Simulation summary

Crystal; Symmetry; Functional; Result
AlPdNiSc; #216; r2SCAN; "real part ε1 of the complex permittivity for 633 nm light -2.7; imaginary part of the dielectric function at 633 nm 8.2"
Ir2LaGeSi; #107; r2SCAN; "TCR at 300 K 0.37 % per K; electrical resistivity at 77 K 2.8 micro-ohm cm; lowest 8 nm nanowire resistivity among the three axes at 300 K 18 micro-ohm cm; current-weighted MFP at 300 K 12 nm; Drude relaxation time at 300 K 17 fs; κel at 300 K from the Wiedemann–Franz relation 43 W m-1 K-1"